Computed values

EuGe2-type CaSi2 by GGA-PBE -> conventional cell volume 64.80 Å³, number of atoms in the cell 3
half-Heusler BiCoHf by r2SCAN+rVV10 -> unit cell volume (12 atoms) 230.0 Å³
KCuO (Cmcm) by HSE12s -> volume of the conventional unit cell (12 atoms) 261.7 Å³
Cu2O4Zn (I4_1/amd) by r2SCAN+U -> cell volume 304.6 Å³, number of formula units Z 4
AuGa3Ni4 (P4/mmm) by r²SCAN -> unit cell volume (8 atoms) 99.56 Å³
AlC2Cr2Ti (P6_3/mmc) by r2SCAN+rVV10 -> cell volume 134.2 Å³, number of atoms in the cell 12, volume per atom 11.18 Å³
GeNbSi3W (Cm) by LAK -> unit-cell volume (Z = 2) 175.8 Å³
Rb2PuBr6 (Fm-3m) by r2SCAN+rVV10 -> unit cell volume (Z = 4) 1253 Å³
Al4CoCuW2 (R-3m) by EAM (force field) -> unit cell volume (hexagonal axes, 24 atoms) 372.3 Å³
HfNi2Al5 (I4/mmm) by AM05 -> unit-cell volume (16 atoms) 227.1 Å³
rhombohedral O3V2 by optB86b-vdW -> cell volume V (hexagonal axes, 30 atoms) 289.8 Å³
CdGeIn2N4 (I-42m) by GGA-PBEsol -> cell volume (16 atoms) 227.4 Å³, volume per atom 14.21 Å³
Rb2AgMoI6 (Fm-3m) by HSE -> unit cell volume 1572 Å³, number of atoms in the cell 40
Ca2O10RbTa3 (Amm2) by r²SCAN -> unit cell volume 460.5 Å³, number of formula units Z 2, volume per atom 14.39 Å³
TmAu3 (Pmmn) by r2SCAN+D4 -> unit-cell volume (Z = 2) 151.5 Å³, volume per atom 18.94 Å³
F6NiSr2 (P-3m1) by HSE -> cell volume V (Z = 1) 115.4 Å³, volume per atom 12.82 Å³
ThCr2Si2-type Co2S2Tl by r²SCAN -> conventional cell volume (10 atoms) 188.3 Å³
CoNi6Sb (P4/mmm) by r²SCAN -> unit cell volume (Z = 1) 93.13 Å³
Ta7W (Im-3m) by PET-OMAD-S (machine-learned potential) -> unit cell volume (Z = 2) 277.6 Å³
ClGa3Ge3Na4O12 sodalite by r²SCAN -> cell volume V 757.2 Å³, number of formula units Z 2
Ti6Si2BC (C2/m) by MACE-MPA-0 (machine-learned potential) -> unit-cell volume 273.7 Å³, number of atoms in the cell 20, volume per atom 13.68 Å³
InHBr2 (Immm) by r²SCAN -> volume of the unit cell 201.7 Å³, number of atoms in the cell 8, volume per atom 25.21 Å³
HgS2Sr (C2/m) by HSE -> unit cell volume 273.4 Å³, number of formula units Z 2
CsO12Se2V3 (P6_3) by r2SCAN+U -> unit cell volume (36 atoms) 515.5 Å³, volume per atom 14.32 Å³